formula, symmetry, method, result
MgCu2HfTe4, "I-42m, #121", PET-MAD-S 1.6 (machine-learned potential), unit-cell volume (Z = 2) 477.0 Å³
C16H22Br6F2N2Sn, "P-1, #2", PET-MAD-S 1.6+D3(BJ) (machine-learned potential), unit-cell volume 606.4 Å³; number of atoms in the cell 49; volume per atom 12.38 Å³
TiNi, Pnma, PBEsol, unit-cell volume 104.9 Å³; number of formula units Z 4
BaFeF4, "Cmc21, #36", revPBE+D3, unit-cell volume 380.9 Å³; number of formula units Z 4; volume per atom 15.87 Å³